DFT results

Formula & Space group & Theory & Shear modulus [GPa] & Elastic modulus (E) [GPa] & Poisson's ratio σ & ρ [g/cm3] & Hydrostatic bulk modulus [GPa] & Elastic anisotropy (universal index) \\
\hline
CuInCr$_{4}$Te$_{8}$ & F$\bar{4}$3m, #216 & r²SCAN+rVV10 & 25.5 & 66.9 & 0.31 & 6.25 & 58.8 & 0.20 \\